Simulation summary

InGa₂AlAs₄ [#111]; r2SCAN; unit cell volume 193.0 Å³; number of formula units Z 1
MgHgZnTe3 [Imm2]; PBEsol; unit cell volume (Z = 2) 382.6 Å³; volume per atom 31.88 Å³
Fe₆SiSn₂ [#189]; SCAN; unit cell volume 124.0 Å³; number of atoms in the cell 9; volume per atom 13.78 Å³
SrPb2Te3 [P-3m1]; r2SCAN; unit cell volume 216.2 Å³; number of atoms in the cell 6
CsLiZnS₂ [#119]; PET-OMAD-S (machine-learned potential); unit cell volume 221.4 Å³; number of atoms in the cell 10; volume per atom 22.14 Å³
V₂ReS₆ [#8]; r²SCAN+rVV10; unit cell volume (18 atoms) 306.5 Å³
GeSSe [#156]; PET-MAD-S 1.6+D3(BJ) (machine-learned potential); unit cell volume 63.59 Å³; number of atoms in the cell 3
Sn₄HfS₄Se₆ [#156]; PET-OMAD-S+D3(BJ) (machine-learned potential); unit cell volume 337.7 Å³; number of atoms in the cell 15; volume per atom 22.51 Å³
Ca₂LaInS₄ [#65]; PET-OMat-S+D3(BJ) (machine-learned potential); unit cell volume 401.7 Å³; number of atoms in the cell 16
ErCoGe [#186]; r2SCAN; unit cell volume 107.6 Å³; number of atoms in the cell 6; volume per atom 17.93 Å³
Zr₄CuGe [#97]; r2SCAN; unit cell volume (12 atoms) 235.8 Å³
Lu₃O [#193]; HSE06; unit cell volume (Z = 2) 176.7 Å³
AlSbO4 [P3121]; SevenNet-l3i5 (machine-learned potential); unit cell volume (Z = 3) 289.9 Å³
Sr₄Bi₂O [#107]; r2SCAN; unit cell volume (Z = 2) 444.9 Å³
La2PoTe [P4/mmm]; rev-vdW-DF2; unit cell volume 141.5 Å³; number of atoms in the cell 4
LiYSe₂ [#166]; MACE-MPA-0 (machine-learned potential); unit cell volume (hexagonal axes) 281.2 Å³; number of formula units Z 3
fcc zirconium; PET-OMat-S (machine-learned potential); unit cell volume (4 atoms) 92.74 Å³
Li4Ca3Si2N6 [C2/m]; r2SCAN; unit cell volume 333.0 Å³; number of formula units Z 2
BaIr₂As₂ [#139]; r2SCAN; unit cell volume 214.9 Å³; number of formula units Z 2
CsKNaP [#164]; r2SCAN; unit cell volume (8 atoms) 280.1 Å³
SrAu₂InSn [#44]; r2SCAN; unit cell volume 250.2 Å³; number of formula units Z 2
Sr₂PbSe₃ [#164]; r²SCAN+rVV10; unit cell volume 180.2 Å³; number of atoms in the cell 6
Co₂H [#58]; r2SCAN; unit cell volume (Z = 2) 46.50 Å³
K2Na2SeTe [P4mm]; PBEsol; unit cell volume 187.4 Å³; number of formula units Z 1